DFT results

## Th2N2S (P-3m1)
r2SCAN results
static permittivity: 21.8

## In3C2F (P3)
r2SCAN results
density: 5.60 g/cm³
cohesive energy: 4.47 eV/atom
states at Fermi level: 0.25 per eV per atom

## BaAu4Sn12 (Im-3)
r2SCAN results
states at the Fermi level: 0.33 per eV per atom

## Pd3PtGa (Pnma)
r2SCAN results
electrons per atom (filled shells, Pd 4d): 9.3
band centre from the Fermi level (filled shells, Pd 4d): -2.68 eV
electrons per atom (filled shells, Pt 5d): 9.0
band centre from the Fermi level (filled shells, Pt 5d): -2.95 eV
electrons per atom (filled shells, Ga 4s): 1.1
band centre from the Fermi level (filled shells, Ga 4s): -7.20 eV

## Ba3Sr2Sb3 (P63/mcm), V_Sb^{×} center, 32-atom cell, μi = μi(pure element)
r²SCAN+D3(BJ) results
defect formation energy: 3.84 eV

## bixbyite In2O3, Y_In center, Wyckoff 24d, x = 0.28, y = 0, z = 0.25, optimal growth conditions for forming this defect
r²SCAN with HSE06 band edges results
remark: further charges may be stable
formation energy with Fermi level at valence band top (charge 0): 0.25 eV

## Ba8FeNb6O24 (C2/m)
r²SCAN+U shifted to the HSE06 gap results
theoretical onset above band gap: 0.32 eV
onset of direct absorption at 10 per μm: 4.40 eV
direct absorption at 589 nm: 0.00 per μm
efficiency of an ideal solar cell 0.5 μm thick by direct absorption: 12.3 %

## Y3Rh8In (R3m)
r2SCAN results
interband ε2 (3 eV): 13
interband ε2 (5 eV): 7.7

## Na2CeCoF8 (P2/m)
r²SCAN+U results
quadrupole coupling size (Co): 47.5 MHz
highest NQR line (Co): 9.57 MHz

## CuGaOS (P21/c)
r²SCAN + SOC results
remark: The undoped crystal's own electrons and holes change the coefficient by 10 μV/K or more up to 10¹⁹ per cm³ at 600 K and up to 10²⁰ at 900 K, and the second set's often at heavier doping and lower temperature too. Those values, of which some even have their sign reversed, hang on the gap, and on giving electrons and holes the same relaxation time. r2SCAN usually makes a gap too narrow. HSE06 gives these bands a gap of 1.33 eV
undoped Seebeck coefficient (300 K): -550 μV/K
undoped Seebeck coefficient (600 K): -260 μV/K
undoped Seebeck coefficient (900 K): -175 μV/K

## ordered MgSe0.8Te0.2 (R3m)
GAM results
volume: 29.0 Å³ per atom

## SrCaGa2N2 (P4mm), at a temperature of 600 K
r2SCAN results
frequency below which heat is carried in 100 nm grains (50%): 94 cm-1
frequency below which heat is carried in 100 nm grains (90%): 360 cm-1